Crystal, Space group, Case, Functional, Result
Sc6As2PSe3, #12, -, HISS+SOC, volume 19.8 Å³ per atom
Ba3In2P4(110) slab, #15, "Ba-terminated, with P beneath, from the bulk band edges", r2SCAN+rVV10, surface ionization energy 3.22 eV
Sn0.881Si0.119O2, #136, disordered solid solution, r²SCAN, mean nearest neighbour distances (Sn–O) 2.06 Å; mean nearest neighbour distances (Si–O) 1.85 Å
CoRhZrTe6, P-3m1, -, r2SCAN+rVV10, formation energy -0.54 eV per atom